First-principles data

Within r2SCAN+rVV10, a (001) slab of TlYP2Se6 in No. 4 is found to have a surface energy σ of 0.27 J m-2.
Within HSE06 + spin-orbit coupling, ZnIn2SnP4 in No. 121 is found to have a Seebeck coefficient S (undoped, DOS scattering, 900 K) of -784 μV K⁻¹.
BaRh2O6 in No. 162 was studied in DFT (r2SCAN), where its barium electric field gradient (V_zz) equals -2.26 ×10²¹ V/m², its Ba quadrupolar asymmetry parameter η_Q equals 0.00, its magnitude of the Ba quadrupole coupling constant equals 12.9 MHz, its maximum barium nuclear quadrupole resonance (NQR) frequency equals 6.44 MHz, its rhodium electric field gradient (V_zz) equals -14.8 ×10²¹ V/m² and its Rh quadrupolar asymmetry parameter η_Q equals 0.00.
Within DFT (r2SCAN), NaAl(SeO4)2 in No. 12 is found to have a conduction-band density-of-states effective mass of 0.59 m₀, an electron effective density of states (Nc) at room temperature of 1.1e+19 cm⁻³, an energy of the next conduction band above the lowest one of 1.07 eV, a hole mass of 2.2 m₀, a valence-band density-of-states effective mass of 3.3 m₀ and a 300 K effective density of valence-band states N_V of 1.5e+20 cm⁻³.
V3Si5C8 in No. 156 was studied in DFT (PBEsol), where its density equals 3.767 g/cm3, its average nearest-neighbor distance equals 1.895 angstrom, its cell parameter a equals 3.090 angstrom, its lattice parameter c equals 20.76 angstrom and its V-site bond length averaged over the 4 nearest neighbours equals 1.949 angstrom.
Cs3VTe3S in No. 62 (temperature: 300) was studied in r2SCAN+rVV10, where its r2SCAN BTE lattice thermal conductivity along c at room temperature equals 0.21 W/m·K.
TaWSe4 in No. 6 was studied in r2SCAN+rVV10, where its G equals 34.8 GPa, its elastic modulus (E) equals 84.7 GPa, its transverse contraction ratio equals 0.22, its density equals 8.84 g/cm3, its K equals 38.9 GPa and its universal anisotropy factor A_U equals 4.4. As measured, W0.50Ta0.50Se2 (alloy, CdCl2 type, R-3m) has a density of 8.999 g/cm³ (powder, X-ray density).
Within DFT (r2SCAN), a (111) slab of rocksalt TaC (terminated by a half-occupied layer of Ta over C) is found to have an azimuthally averaged tensile surface stress of 0.6 N/m.
Within hybrid DFT (HSE06), Rb2NbI4Br2 in No. 12 is found to have a computed direct band gap of 1.51 eV.
Within hybrid DFT (HSE06), Mg2GaAl3O8 in No. 160 ((10-10) in-plane biaxial strain of -2.4%) is found to have an electron effective mass m* of 0.37 m₀.
Within HSE06 + spin-orbit coupling, electrons in SrZrV2O8 in No. 12 is found to have a largest ratio of power factor to scattering time at room temperature of 6.0 ×10¹⁰ W/(m K² s), a largest ratio of power factor to scattering time at 600 K of 14 ×10¹⁰ W/(m K² s) and a largest ratio of power factor to scattering time at 900 K of 19 ×10¹⁰ W/(m K² s).
Bi2MgO6 in P42/mnm (at 300 K) was studied in DFT (r2SCAN), where its third- to second-order force ratio F_3/F_2 in percent at classical thermal displacements equals 16, its four-phonon share of heat-carrying phonon scattering in per cent equals 5 and its coherences' conductivity κ_C as a percentage of total lattice thermal conductivity equals 2.
Within DFT (r2SCAN), Mg2Rh3Bi in No. 164 is found to have a G of 61.2 GPa, an elastic modulus (E) of 160 GPa, a transverse contraction ratio of 0.31, a density of 9.80 g/cm3, a K of 140 GPa and a universal anisotropy factor A_U of 0.42.
Li2Al in C2/m was studied in PET-OMAD-S (machine-learned potential), where its lowest zone-center optical phonon frequency (negative if imaginary) equals 57.48 cm-1.
Na4GeSe4·14H2O in No. 5 was studied in r2SCAN+rVV10, where its elastic tensor component C11 equals 33.9 GPa, its elastic tensor component C12 equals 16.3 GPa, its elastic tensor component C13 equals 18.0 GPa, its elastic tensor component C22 equals 37.1 GPa, its elastic tensor component C23 equals 15.7 GPa and its elastic tensor component C33 equals 34.0 GPa.
Within hybrid DFT (HSE06), a (101) slab of HfTi2Pd4Sb4 in No. 121 (terminated by Sb over Pd, from the bulk band edges) is found to have a surface EA of 4.03 eV.
monolayer ZrSe2 on In(101) was studied in r2SCAN+rVV10, where its work of adhesion W_adh for rigid separation equals 0.546 J m-2, its interlayer distance equals 2.98 angstrom, its work function Φ of the contact equals 3.93 eV and its change in E_vac after adding the 2D layer equals 1.12 eV.
Within DFT (r2SCAN), Y2MoMnSi2C in No. 8 is found to have a n(Y 4d) per atom summed over filled states of 2.1, a n(Mo 4d) per atom summed over filled states of 5.3, a DOS-weighted average of E − E_F over occupied Mo 4d states of -2.76 eV, a n(Mn 3d) per atom summed over filled states of 5.7, a DOS-weighted average of E − E_F over occupied Mn 3d states of -2.49 eV and a n(Si 3p) per atom summed over filled states of 3.0.
HfTaNi6 in No. 187 was studied in DFT (r2SCAN), where its elastic tensor component C11 equals 373 GPa, its elastic tensor component C12 equals 155 GPa, its elastic tensor component C13 equals 138 GPa, its elastic tensor component C33 equals 398 GPa and its elastic tensor component C44 equals 68.6 GPa.
Within r2SCAN+U shifted to the HSE06 gap, AcCoNbO6 in No. 5 is found to have a refractive index at 589 nm at 19° to the c axis of 2.28, a 589 nm refractive index along an indicatrix axis inclined at 19° to a of 2.43 and a RI at 589 nm (along b) of 2.47.
Hf_{Si}-B_{Si} in alpha-quartz SiO2 was studied in PBE0, where its (0/−) CTL above the VBM equals 2.45 eV.
Cs2Ca2BiSb in No. 99 was studied in r2SCAN+rVV10 shifted to the HSE06 gap, where its refractive index n (λ → ∞) equals 2.54, its high-frequency dielectric constant ε_∞ equals 6.44, its real part of the complex refractive index at 589 nm equals 3.15, its long-wavelength birefringence equals 0.003, its birefringence at 589 nm equals 0.001 and its direct absorption onset at α = 1 μm⁻¹ equals 2.17 eV.
Within hybrid DFT (HSE06), Nb2Ru3Sn2 in R3m (+0.75% shear strain between [1-100] and [11-20]) is found to have a computed lowest direct bandgap of 1.432 eV, a strain-induced change in total energy of -0.619 meV per atom and a tangential stress of 0.810 GPa.
Within DFT (r2SCAN), a (10-14) slab of α-NaAsF6 (terminated by F over F) is found to have an out-of-plane displacement of outer fluorine atoms (positive away from the slab centre) of 0.04 angstrom.
Within PET-OMat-S (machine-learned potential), TiHfGe in No. 129 (remark: without LO-TO splitting) is found to have an ω_max(Γ) of 246 cm-1.
Within DFT (LDA), a (11-20) slab of CaGa5 in No. 191 is found to have a work function of 3.58 eV.
Within DFT (r2SCAN), LaScPd2BiSb in P-4m2 is found to have a computed direct band gap of 0.41 eV.
The point defect V_{O} in YAM (Y4Al2O9) (4e site (0.32, 0.72, 0.38)) was studied in r2SCAN with HSE06 band edges (remark: further charges may be stable), where its zero-phonon transition energy for hole capture by the q = 0 defect equals 3.48 eV, its reorganisation energy λ for hole capture by a centre of charge 0 equals 1.53 eV, its average phonon energy ⟨ħω⟩ for hole trapping at a defect of charge 0 equals 62 meV, its ΔE_b (classical, nonradiative hole capture, q = 0) equals 0.62 eV, its PL band maximum ħω_max for radiative capture of a VBM hole in charge state 0 equals 1.95 eV and its full width at half maximum of the emission band at room temperature for hole capture at charge 0 equals 0.79 eV.
Within r2SCAN+rVV10, C15H14ClCuN3O6 in No. 2 is found to have a volume of 9.8 A^3/atom.
AgBi2RuO6 in R3 was studied in DFT (r2SCAN), where its elastic tensor component C15 equals -6.2 GPa.
Within hybrid DFT (HSE06), Ca2ZnSb2 in Pm is found to have a computed direct band gap of 0.10 eV.
Within DFT (r2SCAN), Hf2GeAs in P4/mmm is found to have a bulk modulus B of 129 GPa.